DFT results

| Formula | Symmetry | System | Method | Poisson's ratio from the Hill-averaged bulk and shear moduli | Aggregate compressional wave velocity VP [km s⁻¹] | S-wave velocity of the polycrystalline material [km s⁻¹] | Debye temperature (elastic) [K] |
|---|---|---|---|---|---|---|---|
| La3ZrO | No. 221 | - | AM05 | 0.291 | 3.994 | 2.168 | 245.8 |
| Zn2SnGeAs4 | No. 7 | SL with (m, n) = (2, 2) | PET-OMAD-S (machine-learned potential) | 0.273 | 4.376 | 2.445 | 281.8 |